Computed values

[r²SCAN] CaMnO(AsO4) (space group C2/c): unit cell volume (Z = 4) = 382.4 Å³
[r²SCAN] Ru9Pd7As48 (space group R-3): unit cell volume (hexagonal axes) = 3750 Å³, number of atoms in the cell = 192, volume per atom = 19.53 Å³